Simulation summary

[HSE06 with spin–orbit coupling] ZrCuSiP (P4/nmm), valence-band holes: Seebeck coefficient at 300 K (doping 1e+21 per cm³) = -12 μV/K
[HSE06 with spin–orbit coupling] BiGeTe3 (C2/m), holes: Seebeck coefficient at 300 K (doping 1e+18 per cm³) = 0 μV/K, Seebeck coefficient at 300 K (doping 1e+19 per cm³) = 36 μV/K, Seebeck coefficient at 300 K (doping 1e+20 per cm³) = 123 μV/K, Seebeck coefficient at 300 K (doping 1e+21 per cm³) = 30 μV/K
[HSE06 with spin–orbit coupling] strontium niobium oxynitride (Ima2), valence-band holes: Seebeck coefficient at 300 K (doping 1e+18 per cm³) = 572 μV/K, Seebeck coefficient at 300 K (doping 1e+19 per cm³) = 374 μV/K, Seebeck coefficient at 300 K (doping 1e+20 per cm³) = 182 μV/K, Seebeck coefficient at 300 K (doping 1e+21 per cm³) = 39 μV/K
[hybrid DFT (HSE06)] CsNdTe2 (R-3m), electrons: Seebeck coefficient at 300 K (doping 1e+18 per cm³) = -516 μV/K, Seebeck coefficient at 300 K (doping 1e+19 per cm³) = -320 μV/K, Seebeck coefficient at 300 K (doping 1e+20 per cm³) = -141 μV/K, Seebeck coefficient at 300 K (doping 1e+21 per cm³) = -40 μV/K
[r2SCAN with spin–orbit coupling] lithium tellurite (C2/c), free carriers (electrons): Seebeck coefficient at 300 K (doping 1e+18 per cm³) = -632 μV/K, Seebeck coefficient at 300 K (doping 1e+19 per cm³) = -434 μV/K, Seebeck coefficient at 300 K (doping 1e+20 per cm³) = -236 μV/K, Seebeck coefficient at 300 K (doping 1e+21 per cm³) = -55 μV/K
[HSE06 with spin–orbit coupling] BiTe2 (C2/m), free carriers (electrons): Seebeck coefficient at 300 K (doping 1e+18 per cm³) = -247 μV/K, Seebeck coefficient at 300 K (doping 1e+19 per cm³) = -119 μV/K, Seebeck coefficient at 300 K (doping 1e+20 per cm³) = -72 μV/K, Seebeck coefficient at 300 K (doping 1e+21 per cm³) = -24 μV/K
[HSE06 with spin–orbit coupling] Cd2Ru(CN)6 (P-31m), holes: Seebeck coefficient at 300 K (doping 1e+18 per cm³) = 586 μV/K, Seebeck coefficient at 300 K (doping 1e+19 per cm³) = 390 μV/K, Seebeck coefficient at 300 K (doping 1e+20 per cm³) = 212 μV/K, Seebeck coefficient at 300 K (doping 1e+21 per cm³) = 94 μV/K
[r2SCAN with spin–orbit coupling] ordered In0.25Ga0.75As (P-43m), free carriers (electrons) (remark: The undoped crystal's own electrons and holes change the coefficient by 10 μV/K or more up to 10¹⁸ per cm³ at 900 K, and the second set's often at heavier doping and lower temperature too. Those values hang on the gap, and on giving electrons and holes the same relaxation time. r2SCAN usually makes a gap too narrow. HSE06 gives these bands a gap of 0.89 eV): Seebeck coefficient at 300 K (doping 1e+18 per cm³) = -122 μV/K, Seebeck coefficient at 300 K (doping 1e+19 per cm³) = -40 μV/K
[r2SCAN with spin–orbit coupling] thorium silicate (P21/c), valence-band holes: Seebeck coefficient at 300 K (doping 1e+18 per cm³) = 632 μV/K, Seebeck coefficient at 300 K (doping 1e+19 per cm³) = 434 μV/K, Seebeck coefficient at 300 K (doping 1e+20 per cm³) = 241 μV/K, Seebeck coefficient at 300 K (doping 1e+21 per cm³) = 77 μV/K
[r2SCAN with spin–orbit coupling] Pb2WO5 (C2/m), valence-band holes: Seebeck coefficient at 300 K (doping 1e+18 per cm³) = 644 μV/K, Seebeck coefficient at 300 K (doping 1e+19 per cm³) = 445 μV/K, Seebeck coefficient at 300 K (doping 1e+20 per cm³) = 247 μV/K, Seebeck coefficient at 300 K (doping 1e+21 per cm³) = 62 μV/K
[HSE06 with spin–orbit coupling] Na2Cd3(P2O7)2 (P-1), valence-band holes (remark: The holes are so heavy that they may hop rather than move in bands, which the calculation assumes): Seebeck coefficient at 300 K (doping 1e+18 per cm³) = 706 μV/K, Seebeck coefficient at 300 K (doping 1e+19 per cm³) = 508 μV/K, Seebeck coefficient at 300 K (doping 1e+20 per cm³) = 311 μV/K, Seebeck coefficient at 300 K (doping 1e+21 per cm³) = 122 μV/K
[HSE06 with spin–orbit coupling] lizardite-1T (Mg3Si2O5(OH)4), free carriers (electrons): Seebeck coefficient at 300 K (doping 1e+18 per cm³) = -406 μV/K, Seebeck coefficient at 300 K (doping 1e+19 per cm³) = -215 μV/K, Seebeck coefficient at 300 K (doping 1e+20 per cm³) = -69 μV/K
[HSE06 with spin–orbit coupling] BeO (P42/mnm), electrons: Seebeck coefficient at 300 K (doping 1e+18 per cm³) = -422 μV/K, Seebeck coefficient at 300 K (doping 1e+19 per cm³) = -230 μV/K, Seebeck coefficient at 300 K (doping 1e+20 per cm³) = -78 μV/K
[HSE06 with spin–orbit coupling] strontium hafnate (Pnma), valence-band holes: Seebeck coefficient at 300 K (doping 1e+18 per cm³) = 770 μV/K, Seebeck coefficient at 300 K (doping 1e+19 per cm³) = 572 μV/K, Seebeck coefficient at 300 K (doping 1e+20 per cm³) = 379 μV/K, Seebeck coefficient at 300 K (doping 1e+21 per cm³) = 200 μV/K
[HSE06 with spin–orbit coupling] La6UO12 (R-3), valence-band holes (remark: The holes are so heavy that they may hop rather than move in bands, which the calculation assumes): Seebeck coefficient at 300 K (doping 1e+18 per cm³) = 813 μV/K, Seebeck coefficient at 300 K (doping 1e+19 per cm³) = 615 μV/K, Seebeck coefficient at 300 K (doping 1e+20 per cm³) = 416 μV/K, Seebeck coefficient at 300 K (doping 1e+21 per cm³) = 217 μV/K
[r2SCAN with spin–orbit coupling] Cs2LiVO4 (Cmc21), free carriers (electrons) (remark: The electrons are so heavy that they may hop rather than move in bands, which the calculation assumes): Seebeck coefficient at 300 K (doping 1e+18 per cm³) = -745 μV/K, Seebeck coefficient at 300 K (doping 1e+19 per cm³) = -546 μV/K, Seebeck coefficient at 300 K (doping 1e+20 per cm³) = -349 μV/K, Seebeck coefficient at 300 K (doping 1e+21 per cm³) = -159 μV/K
[HSE06 with spin–orbit coupling] strontium yttrium oxide (Fd-3m), valence-band holes: Seebeck coefficient at 300 K (doping 1e+18 per cm³) = 724 μV/K, Seebeck coefficient at 300 K (doping 1e+19 per cm³) = 526 μV/K, Seebeck coefficient at 300 K (doping 1e+20 per cm³) = 330 μV/K, Seebeck coefficient at 300 K (doping 1e+21 per cm³) = 148 μV/K
[HSE06 with spin–orbit coupling] SrCaZnBi2 (Cmc21), free carriers (electrons): Seebeck coefficient at 300 K (doping 1e+18 per cm³) = -14 μV/K, Seebeck coefficient at 300 K (doping 1e+19 per cm³) = -25 μV/K, Seebeck coefficient at 300 K (doping 1e+20 per cm³) = -52 μV/K, Seebeck coefficient at 300 K (doping 1e+21 per cm³) = -13 μV/K
[HSE06 with spin–orbit coupling] AuAlS2 (R-3m), free carriers (electrons): Seebeck coefficient at 300 K (doping 1e+18 per cm³) = -453 μV/K, Seebeck coefficient at 300 K (doping 1e+19 per cm³) = -259 μV/K, Seebeck coefficient at 300 K (doping 1e+20 per cm³) = -95 μV/K, Seebeck coefficient at 300 K (doping 1e+21 per cm³) = -22 μV/K
[r2SCAN with spin–orbit coupling] ordered CdTe0.5S0.5 (I-42d), free carriers (electrons): Seebeck coefficient at 300 K (doping 1e+18 per cm³) = -224 μV/K, Seebeck coefficient at 300 K (doping 1e+19 per cm³) = -77 μV/K, Seebeck coefficient at 300 K (doping 1e+20 per cm³) = -22 μV/K
[r2SCAN with spin–orbit coupling] Bi12GeO20 (I23), holes: Seebeck coefficient at 300 K (doping 1e+18 per cm³) = 622 μV/K, Seebeck coefficient at 300 K (doping 1e+19 per cm³) = 424 μV/K, Seebeck coefficient at 300 K (doping 1e+20 per cm³) = 231 μV/K, Seebeck coefficient at 300 K (doping 1e+21 per cm³) = 80 μV/K
[hybrid DFT (HSE06)] Li3NdSb2 (P-3m1), valence-band holes: Seebeck coefficient at 300 K (doping 1e+18 per cm³) = 40 μV/K, Seebeck coefficient at 300 K (doping 1e+19 per cm³) = 154 μV/K, Seebeck coefficient at 300 K (doping 1e+20 per cm³) = 50 μV/K
[hybrid DFT (HSE06)] HoSF (P4/nmm), electrons: Seebeck coefficient at 300 K (doping 1e+18 per cm³) = -378 μV/K, Seebeck coefficient at 300 K (doping 1e+19 per cm³) = -189 μV/K, Seebeck coefficient at 300 K (doping 1e+20 per cm³) = -56 μV/K
[r2SCAN with spin–orbit coupling] Ta2Rh2InSb (I-42d), valence-band holes (remark: The undoped crystal's own electrons and holes change the coefficient by 10 μV/K or more up to 10¹⁹ per cm³ at 900 K, and the second set's often at heavier doping and lower temperature too. Those values hang on the gap, and on giving electrons and holes the same relaxation time. HSE06 gives these bands a gap of 1.21 eV): Seebeck coefficient at 300 K (doping 1e+18 per cm³) = 480 μV/K, Seebeck coefficient at 300 K (doping 1e+19 per cm³) = 288 μV/K, Seebeck coefficient at 300 K (doping 1e+20 per cm³) = 128 μV/K, Seebeck coefficient at 300 K (doping 1e+21 per cm³) = 47 μV/K